Simulation summary

formula; symmetry; case; functional; remark; result
Na2SnO3; C2/c; holes; r²SCAN + spin-orbit coupling; The holes are so heavy that they may hop rather than move in bands, which the calculation assumes; "Seebeck coefficient at 600 K and a carrier concentration of 1e+18 cm⁻³ 944 uV/K; Seebeck coefficient at 600 K and a carrier concentration of 1e+19 cm⁻³ 746 uV/K; Seebeck coefficient at 600 K and a carrier concentration of 1e+20 cm⁻³ 548 uV/K; Seebeck coefficient at 600 K and a carrier concentration of 1e+21 cm⁻³ 350 uV/K"
C4H6FKN2O6S; P-1; electrons; HSE06 + spin-orbit coupling; The electrons are so heavy that they may hop rather than move in bands, which the calculation assumes; "Seebeck coefficient at 600 K and a carrier concentration of 1e+18 cm⁻³ -762 uV/K; Seebeck coefficient at 600 K and a carrier concentration of 1e+19 cm⁻³ -563 uV/K; Seebeck coefficient at 600 K and a carrier concentration of 1e+20 cm⁻³ -364 uV/K; Seebeck coefficient at 600 K and a carrier concentration of 1e+21 cm⁻³ -159 uV/K"
TbCu4In; F-43m; electrons; r²SCAN + spin-orbit coupling; The undoped crystal's own electrons and holes change the coefficient by 10 μV/K or more up to 10²⁰ per cm³ at 300 K, up to 10²⁰ at 600 K and up to 10²⁰ at 900 K, and the second set's often at heavier doping and lower temperature too. Those values, of which some even have their sign reversed, hang on the overlap, and on giving electrons and holes the same relaxation time. r2SCAN can close a real gap. In the DFT code and without spin-orbit coupling, HSE06 gives these bands no gap; "Seebeck coefficient at 600 K and a carrier concentration of 1e+18 cm⁻³ 6 uV/K; Seebeck coefficient at 600 K and a carrier concentration of 1e+19 cm⁻³ 2 uV/K; Seebeck coefficient at 600 K and a carrier concentration of 1e+20 cm⁻³ -33 uV/K; Seebeck coefficient at 600 K and a carrier concentration of 1e+21 cm⁻³ -59 uV/K"
AgInGeSe4; I-4; holes; r²SCAN + spin-orbit coupling; -; "Seebeck coefficient at 600 K and a carrier concentration of 1e+18 cm⁻³ 735 uV/K; Seebeck coefficient at 600 K and a carrier concentration of 1e+19 cm⁻³ 538 uV/K; Seebeck coefficient at 600 K and a carrier concentration of 1e+20 cm⁻³ 349 uV/K; Seebeck coefficient at 600 K and a carrier concentration of 1e+21 cm⁻³ 179 uV/K"
CdSb-type zinc monoarsenide; -; valence-band holes; r²SCAN + spin-orbit coupling; The undoped crystal's own electrons and holes change the coefficient by 10 μV/K or more up to 10¹⁸ per cm³ at 600 K and up to 10¹⁹ at 900 K, and the second set's often at heavier doping and lower temperature too. Those values hang on the gap, and on giving electrons and holes the same relaxation time. r2SCAN usually makes a gap too narrow. HSE06 gives these bands a gap of 0.90 eV; "Seebeck coefficient at 600 K and a carrier concentration of 1e+18 cm⁻³ 482 uV/K; Seebeck coefficient at 600 K and a carrier concentration of 1e+19 cm⁻³ 312 uV/K; Seebeck coefficient at 600 K and a carrier concentration of 1e+20 cm⁻³ 138 uV/K; Seebeck coefficient at 600 K and a carrier concentration of 1e+21 cm⁻³ 44 uV/K"
TlPO3; P21/c; holes; HSE06 + spin-orbit coupling; -; "Seebeck coefficient at 600 K and a carrier concentration of 1e+18 cm⁻³ 813 uV/K; Seebeck coefficient at 600 K and a carrier concentration of 1e+19 cm⁻³ 615 uV/K; Seebeck coefficient at 600 K and a carrier concentration of 1e+20 cm⁻³ 417 uV/K; Seebeck coefficient at 600 K and a carrier concentration of 1e+21 cm⁻³ 219 uV/K"
SrHCl; P4/nmm; holes; HSE06 + spin-orbit coupling; The holes are so heavy that they may hop rather than move in bands, which the calculation assumes; "Seebeck coefficient at 600 K and a carrier concentration of 1e+18 cm⁻³ 816 uV/K; Seebeck coefficient at 600 K and a carrier concentration of 1e+19 cm⁻³ 618 uV/K; Seebeck coefficient at 600 K and a carrier concentration of 1e+20 cm⁻³ 419 uV/K; Seebeck coefficient at 600 K and a carrier concentration of 1e+21 cm⁻³ 217 uV/K"
rhombohedral caesium germanium bromide; -; valence-band holes; r²SCAN + spin-orbit coupling; -; "Seebeck coefficient at 600 K and a carrier concentration of 1e+18 cm⁻³ 337 uV/K; Seebeck coefficient at 600 K and a carrier concentration of 1e+19 cm⁻³ 158 uV/K; Seebeck coefficient at 600 K and a carrier concentration of 1e+20 cm⁻³ 56 uV/K"
tetragonal Ga2Te3 (digallium tritelluride); No. 109; valence-band holes; r²SCAN + spin-orbit coupling; The undoped crystal's own electrons and holes change the coefficient by 10 μV/K or more up to 10¹⁸ per cm³ at 900 K, and the second set's often at heavier doping and lower temperature too. Those values hang on the gap, and on giving electrons and holes the same relaxation time. r2SCAN usually makes a gap too narrow. HSE06 gives these bands a gap of 1.41 eV; "Seebeck coefficient at 600 K and a carrier concentration of 1e+18 cm⁻³ 512 uV/K; Seebeck coefficient at 600 K and a carrier concentration of 1e+19 cm⁻³ 320 uV/K; Seebeck coefficient at 600 K and a carrier concentration of 1e+20 cm⁻³ 164 uV/K; Seebeck coefficient at 600 K and a carrier concentration of 1e+21 cm⁻³ 68 uV/K"
rhombohedral TeSe2; No. 166; valence-band holes; HSE06 + spin-orbit coupling; -; "Seebeck coefficient at 600 K and a carrier concentration of 1e+18 cm⁻³ -18 uV/K; Seebeck coefficient at 600 K and a carrier concentration of 1e+19 cm⁻³ 375 uV/K; Seebeck coefficient at 600 K and a carrier concentration of 1e+20 cm⁻³ 250 uV/K; Seebeck coefficient at 600 K and a carrier concentration of 1e+21 cm⁻³ 80 uV/K"
bismuthinite (bismuth trisulfide); No. 62; valence-band holes; r²SCAN + spin-orbit coupling; The undoped crystal's own electrons and holes change the coefficient by 10 μV/K or more up to 10¹⁸ per cm³ at 900 K, and the second set's often at heavier doping and lower temperature too. Those values hang on the gap, and on giving electrons and holes the same relaxation time. r2SCAN usually makes a gap too narrow; "Seebeck coefficient at 600 K and a carrier concentration of 1e+18 cm⁻³ 692 uV/K; Seebeck coefficient at 600 K and a carrier concentration of 1e+19 cm⁻³ 494 uV/K; Seebeck coefficient at 600 K and a carrier concentration of 1e+20 cm⁻³ 299 uV/K; Seebeck coefficient at 600 K and a carrier concentration of 1e+21 cm⁻³ 138 uV/K"
stillwellite-type lead borophosphate; -; conduction electrons; HSE06 + spin-orbit coupling; -; "Seebeck coefficient at 600 K and a carrier concentration of 1e+18 cm⁻³ -709 uV/K; Seebeck coefficient at 600 K and a carrier concentration of 1e+19 cm⁻³ -511 uV/K; Seebeck coefficient at 600 K and a carrier concentration of 1e+20 cm⁻³ -314 uV/K; Seebeck coefficient at 600 K and a carrier concentration of 1e+21 cm⁻³ -128 uV/K"
orthorhombic AgBi2InS5; No. 36; valence-band holes; r²SCAN + spin-orbit coupling; The undoped crystal's own electrons and holes change the coefficient by 10 μV/K or more up to 10¹⁸ per cm³ at 900 K, and the second set's often at heavier doping and lower temperature too. Those values hang on the gap, and on giving electrons and holes the same relaxation time. r2SCAN usually makes a gap too narrow. HSE06 gives these bands a gap of 1.51 eV; "Seebeck coefficient at 600 K and a carrier concentration of 1e+18 cm⁻³ 651 uV/K; Seebeck coefficient at 600 K and a carrier concentration of 1e+19 cm⁻³ 453 uV/K; Seebeck coefficient at 600 K and a carrier concentration of 1e+20 cm⁻³ 260 uV/K; Seebeck coefficient at 600 K and a carrier concentration of 1e+21 cm⁻³ 83 uV/K"
monoclinic TaSe3 (tantalum triselenide); No. 11; conduction electrons; r²SCAN + spin-orbit coupling; The undoped crystal's own electrons and holes change the coefficient by 10 μV/K or more up to 10²⁰ per cm³ at 300 K, up to 10²⁰ at 600 K and up to 10²¹ at 900 K, and the second set's often at heavier doping and lower temperature too. Those values, of which some even have their sign reversed, hang on the overlap, and on giving electrons and holes the same relaxation time. r2SCAN can close a real gap. HSE06 gives these bands no gap; "Seebeck coefficient at 600 K and a carrier concentration of 1e+18 cm⁻³ 24 uV/K; Seebeck coefficient at 600 K and a carrier concentration of 1e+19 cm⁻³ 23 uV/K; Seebeck coefficient at 600 K and a carrier concentration of 1e+20 cm⁻³ 13 uV/K; Seebeck coefficient at 600 K and a carrier concentration of 1e+21 cm⁻³ -23 uV/K"
Zr2TiSe6; C2/m; holes; HSE06 + spin-orbit coupling; -; "Seebeck coefficient at 600 K and a carrier concentration of 1e+18 cm⁻³ 321 uV/K; Seebeck coefficient at 600 K and a carrier concentration of 1e+19 cm⁻³ 330 uV/K; Seebeck coefficient at 600 K and a carrier concentration of 1e+20 cm⁻³ 168 uV/K; Seebeck coefficient at 600 K and a carrier concentration of 1e+21 cm⁻³ 55 uV/K"
Ba2Ti7O16; R-3; electrons; r²SCAN + spin-orbit coupling; The electrons are so heavy that they may hop rather than move in bands, which the calculation assumes; "Seebeck coefficient at 600 K and a carrier concentration of 1e+18 cm⁻³ -858 uV/K; Seebeck coefficient at 600 K and a carrier concentration of 1e+19 cm⁻³ -659 uV/K; Seebeck coefficient at 600 K and a carrier concentration of 1e+20 cm⁻³ -461 uV/K; Seebeck coefficient at 600 K and a carrier concentration of 1e+21 cm⁻³ -261 uV/K"
monoclinic HfZr2Pd4As4; No. 6; valence-band holes; r²SCAN + spin-orbit coupling; The undoped crystal's own electrons and holes change the coefficient by 10 μV/K or more up to 10²⁰ per cm³ at 300 K, up to 10²¹ at 600 K and up to 10²¹ at 900 K, and the second set's often at heavier doping and lower temperature too. Those values, of which some even have their sign reversed, hang on the overlap, and on giving electrons and holes the same relaxation time. r2SCAN can close a real gap. HSE06 gives these bands no gap; "Seebeck coefficient at 600 K and a carrier concentration of 1e+18 cm⁻³ 2 uV/K; Seebeck coefficient at 600 K and a carrier concentration of 1e+19 cm⁻³ 3 uV/K; Seebeck coefficient at 600 K and a carrier concentration of 1e+20 cm⁻³ 9 uV/K; Seebeck coefficient at 600 K and a carrier concentration of 1e+21 cm⁻³ 42 uV/K"
rhombohedral CuPO3; No. 148; valence-band holes; r²SCAN + spin-orbit coupling; The holes are so heavy that they may hop rather than move in bands, which the calculation assumes; "Seebeck coefficient at 600 K and a carrier concentration of 1e+18 cm⁻³ 868 uV/K; Seebeck coefficient at 600 K and a carrier concentration of 1e+19 cm⁻³ 670 uV/K; Seebeck coefficient at 600 K and a carrier concentration of 1e+20 cm⁻³ 471 uV/K; Seebeck coefficient at 600 K and a carrier concentration of 1e+21 cm⁻³ 270 uV/K"
CsVO3; Pbcm; electrons; HSE06 + spin-orbit coupling; The electrons are so heavy that they may hop rather than move in bands, which the calculation assumes; "Seebeck coefficient at 600 K and a carrier concentration of 1e+18 cm⁻³ -812 uV/K; Seebeck coefficient at 600 K and a carrier concentration of 1e+19 cm⁻³ -614 uV/K; Seebeck coefficient at 600 K and a carrier concentration of 1e+20 cm⁻³ -415 uV/K; Seebeck coefficient at 600 K and a carrier concentration of 1e+21 cm⁻³ -215 uV/K"
triclinic Ru3Al2Si3; No. 2; conduction electrons; HSE06 + spin-orbit coupling; -; "Seebeck coefficient at 600 K and a carrier concentration of 1e+18 cm⁻³ -464 uV/K; Seebeck coefficient at 600 K and a carrier concentration of 1e+19 cm⁻³ -489 uV/K; Seebeck coefficient at 600 K and a carrier concentration of 1e+20 cm⁻³ -302 uV/K; Seebeck coefficient at 600 K and a carrier concentration of 1e+21 cm⁻³ -142 uV/K"
tetragonal Na2ZnV2O7; No. 113; valence-band holes; HSE06 + spin-orbit coupling; -; "Seebeck coefficient at 600 K and a carrier concentration of 1e+18 cm⁻³ 760 uV/K; Seebeck coefficient at 600 K and a carrier concentration of 1e+19 cm⁻³ 562 uV/K; Seebeck coefficient at 600 K and a carrier concentration of 1e+20 cm⁻³ 364 uV/K; Seebeck coefficient at 600 K and a carrier concentration of 1e+21 cm⁻³ 171 uV/K"
ZrRhSb; F-43m; electrons; r²SCAN + spin-orbit coupling; The undoped crystal's own electrons and holes change the coefficient by 10 μV/K or more up to 10¹⁸ per cm³ at 900 K, and the second set's often at heavier doping and lower temperature too. Those values hang on the gap, and on giving electrons and holes the same relaxation time. HSE06 gives these bands a gap of 1.49 eV; "Seebeck coefficient at 600 K and a carrier concentration of 1e+18 cm⁻³ -746 uV/K; Seebeck coefficient at 600 K and a carrier concentration of 1e+19 cm⁻³ -548 uV/K; Seebeck coefficient at 600 K and a carrier concentration of 1e+20 cm⁻³ -351 uV/K; Seebeck coefficient at 600 K and a carrier concentration of 1e+21 cm⁻³ -167 uV/K"
Mg2TiTa2N6; C2/m; holes; r²SCAN + spin-orbit coupling; The undoped crystal's own electrons and holes change the coefficient by 10 μV/K or more up to 10¹⁸ per cm³ at 900 K, and the second set's often at heavier doping and lower temperature too. Those values hang on the gap, and on giving electrons and holes the same relaxation time. r2SCAN usually makes a gap too narrow. HSE06 gives these bands a gap of 1.65 eV; "Seebeck coefficient at 600 K and a carrier concentration of 1e+18 cm⁻³ 641 uV/K; Seebeck coefficient at 600 K and a carrier concentration of 1e+19 cm⁻³ 445 uV/K; Seebeck coefficient at 600 K and a carrier concentration of 1e+20 cm⁻³ 264 uV/K; Seebeck coefficient at 600 K and a carrier concentration of 1e+21 cm⁻³ 125 uV/K"
α-LaS2; P21/c; electrons; r²SCAN + spin-orbit coupling; The undoped crystal's own electrons and holes change the coefficient by 10 μV/K or more up to 10¹⁸ per cm³ at 900 K, and the second set's often at heavier doping and lower temperature too. Those values hang on the gap, and on giving electrons and holes the same relaxation time. r2SCAN usually makes a gap too narrow. HSE06 gives these bands a gap of 1.33 eV; "Seebeck coefficient at 600 K and a carrier concentration of 1e+18 cm⁻³ -481 uV/K; Seebeck coefficient at 600 K and a carrier concentration of 1e+19 cm⁻³ -286 uV/K; Seebeck coefficient at 600 K and a carrier concentration of 1e+20 cm⁻³ -115 uV/K"
Cd3ZnO4; Cmmm; electrons; HSE06 + spin-orbit coupling; -; "Seebeck coefficient at 600 K and a carrier concentration of 1e+18 cm⁻³ -366 uV/K; Seebeck coefficient at 600 K and a carrier concentration of 1e+19 cm⁻³ -180 uV/K; Seebeck coefficient at 600 K and a carrier concentration of 1e+20 cm⁻³ -55 uV/K"
Sr4CaS5; I4/mmm; electrons; HSE06 + spin-orbit coupling; -; "Seebeck coefficient at 600 K and a carrier concentration of 1e+18 cm⁻³ -578 uV/K; Seebeck coefficient at 600 K and a carrier concentration of 1e+19 cm⁻³ -381 uV/K; Seebeck coefficient at 600 K and a carrier concentration of 1e+20 cm⁻³ -190 uV/K; Seebeck coefficient at 600 K and a carrier concentration of 1e+21 cm⁻³ -56 uV/K"
orthorhombic TaO2F (tantalum dioxide fluoride); No. 74; conduction electrons; HSE06 + spin-orbit coupling; -; "Seebeck coefficient at 600 K and a carrier concentration of 1e+18 cm⁻³ -626 uV/K; Seebeck coefficient at 600 K and a carrier concentration of 1e+19 cm⁻³ -431 uV/K; Seebeck coefficient at 600 K and a carrier concentration of 1e+20 cm⁻³ -253 uV/K; Seebeck coefficient at 600 K and a carrier concentration of 1e+21 cm⁻³ -116 uV/K"
monoclinic Ag2ZrTe3; No. 12; valence-band holes; r²SCAN + spin-orbit coupling; The undoped crystal's own electrons and holes change the coefficient by 10 μV/K or more up to 10¹⁹ per cm³ at 600 K and up to 10²⁰ at 900 K, and the second set's often at heavier doping and lower temperature too. Those values hang on the gap, and on giving electrons and holes the same relaxation time. r2SCAN usually makes a gap too narrow; "Seebeck coefficient at 600 K and a carrier concentration of 1e+18 cm⁻³ 241 uV/K; Seebeck coefficient at 600 K and a carrier concentration of 1e+19 cm⁻³ 389 uV/K; Seebeck coefficient at 600 K and a carrier concentration of 1e+20 cm⁻³ 218 uV/K; Seebeck coefficient at 600 K and a carrier concentration of 1e+21 cm⁻³ 90 uV/K"
monoclinic Sr3Ge2N2; No. 11; conduction electrons; r²SCAN + spin-orbit coupling; The undoped crystal's own electrons and holes change the coefficient by 10 μV/K or more up to 10²¹ per cm³ at 300 K, up to 10²¹ at 600 K and up to 10²¹ at 900 K, and the second set's often at heavier doping and lower temperature too. Those values hang on the overlap, and on giving electrons and holes the same relaxation time. r2SCAN can close a real gap. HSE06 gives these bands no gap; "Seebeck coefficient at 600 K and a carrier concentration of 1e+18 cm⁻³ -7 uV/K; Seebeck coefficient at 600 K and a carrier concentration of 1e+19 cm⁻³ -7 uV/K; Seebeck coefficient at 600 K and a carrier concentration of 1e+20 cm⁻³ -7 uV/K; Seebeck coefficient at 600 K and a carrier concentration of 1e+21 cm⁻³ -4 uV/K"
monoclinic Ag2In2TeS3; No. 5; valence-band holes; HSE06 + spin-orbit coupling; -; "Seebeck coefficient at 600 K and a carrier concentration of 1e+18 cm⁻³ 635 uV/K; Seebeck coefficient at 600 K and a carrier concentration of 1e+19 cm⁻³ 439 uV/K; Seebeck coefficient at 600 K and a carrier concentration of 1e+20 cm⁻³ 260 uV/K; Seebeck coefficient at 600 K and a carrier concentration of 1e+21 cm⁻³ 128 uV/K"
rhombohedral ZnAl10O16; No. 160; valence-band holes; HSE06 + spin-orbit coupling; The holes are so heavy that they may hop rather than move in bands, which the calculation assumes; "Seebeck coefficient at 600 K and a carrier concentration of 1e+18 cm⁻³ 802 uV/K; Seebeck coefficient at 600 K and a carrier concentration of 1e+19 cm⁻³ 604 uV/K; Seebeck coefficient at 600 K and a carrier concentration of 1e+20 cm⁻³ 405 uV/K; Seebeck coefficient at 600 K and a carrier concentration of 1e+21 cm⁻³ 205 uV/K"
TiO(SO4); C2/c; holes; r²SCAN + spin-orbit coupling; The holes are so heavy that they may hop rather than move in bands, which the calculation assumes; "Seebeck coefficient at 600 K and a carrier concentration of 1e+18 cm⁻³ 801 uV/K; Seebeck coefficient at 600 K and a carrier concentration of 1e+19 cm⁻³ 603 uV/K; Seebeck coefficient at 600 K and a carrier concentration of 1e+20 cm⁻³ 404 uV/K; Seebeck coefficient at 600 K and a carrier concentration of 1e+21 cm⁻³ 203 uV/K"